Computed values

orthorhombic In₂Co₂Zr₃ (Cmmm)
functional: r2SCAN
nearest neighbours (Co–Co): 2.30 Å
nearest neighbours (Zr–Co): 2.62 Å
nearest neighbours (Co–In): 2.78 Å
nearest neighbours (Zr–In): 3.11 Å

tetragonal Ga₇PtLa₂ (P4mm)
functional: r2SCAN
nearest neighbours (Pt–Ga): 2.46 Å
nearest neighbours (Ga–Ga): 2.48 Å
nearest neighbours (La–Ga): 3.28 Å

monoclinic Cu₂Eu₂CaO₆ (C2/c)
functional: r2SCAN
nearest neighbours (Cu–O): 1.90 Å
nearest neighbours (Eu–O): 2.30 Å
nearest neighbours (Ca–O): 2.32 Å

TlGa3Cl8 (C2/m)
functional: r2SCAN+rVV10
nearest neighbours (Ga–Cl): 2.17 Å
nearest neighbours (Tl–Cl): 3.22 Å

trigonal ThAl₂Ba₃O₈ (P-3m1)
functional: r2SCAN
nearest neighbours (Al–O): 1.71 Å
nearest neighbours (Th–O): 2.30 Å
nearest neighbours (Ba–O): 2.34 Å

hexagonal Ni₃Co₄ (P6₃/m)
functional: r2SCAN
nearest neighbours (Co–Co): 2.45 Å
nearest neighbours (Ni–Ni): 2.45 Å

C10H13NO2S (P-1)
functional: r2SCAN+rVV10
nearest neighbours (H–N): 1.02 Å
nearest neighbours (C–H): 1.08 Å
nearest neighbours (C–C): 1.33 Å
nearest neighbours (O–S): 1.44 Å

Ca2Zn2Ga (C2/m)
functional: r2SCAN
nearest neighbours (Zn–Zn): 2.52 Å
nearest neighbours (Zn–Ga): 2.57 Å
nearest neighbours (Ca–Zn): 3.07 Å

orthorhombic HfLi₂Rb₂Te₄ (C222)
functional: r2SCAN+rVV10
nearest neighbours (Hf–Te): 2.71 Å
nearest neighbours (Li–Te): 2.79 Å
nearest neighbours (Rb–Te): 3.85 Å

rhombohedral VK₂Te₃O₁₂ (R-3m)
functional: r2SCAN
nearest neighbours (Te–O): 1.88 Å
nearest neighbours (V–O): 1.91 Å
nearest neighbours (K–O): 2.99 Å

Rb2TlMo3F12 (C2/m)
functional: r2SCAN+U
nearest neighbours (Mo–F): 2.01 Å
nearest neighbours (Rb–F): 2.62 Å
nearest neighbours (Tl–F): 2.76 Å

orthorhombic Al₂Au₃Ag₃ (Pmmm)
functional: r2SCAN
nearest neighbours (Au–Al): 2.75 Å
nearest neighbours (Ag–Ag): 2.77 Å
nearest neighbours (Ag–Au): 2.79 Å

triclinic CoMoO₃(SeO₃)·H₂O (P-1)
functional: r2SCAN+U
nearest neighbours (H–O): 0.98 Å
nearest neighbours (Se–O): 1.67 Å
nearest neighbours (Mo–O): 1.72 Å
nearest neighbours (Co–O): 1.98 Å

CaLaMnRuO6 (Pc)
functional: r2SCAN+U
nearest neighbours (Ru–O): 1.96 Å
nearest neighbours (Mn–O): 2.09 Å
nearest neighbours (Ca–O): 2.34 Å
nearest neighbours (La–O): 2.38 Å

monoclinic GeVO₂ (C2/m)
functional: r2SCAN+U
nearest neighbours (V–O): 1.99 Å
nearest neighbours (Ge–O): 2.12 Å

orthorhombic Rh₂Nb₃Ta₃ (Pmm2)
functional: r2SCAN
nearest neighbours (Nb–Nb): 2.55 Å
nearest neighbours (Ta–Nb): 2.56 Å
nearest neighbours (Ta–Ta): 2.58 Å
nearest neighbours (Nb–Rh): 2.86 Å
nearest neighbours (Ta–Rh): 2.86 Å